Computed values

Calculations on Pb₂ScBiSn₂O₉ (#65) with GGA-PBEsol yield an energy of formation of -1.73 eV per atom.
With HSE, we obtain for LiMgPdSn intermetallic (#216) a calculated band gap of 0.00 eV.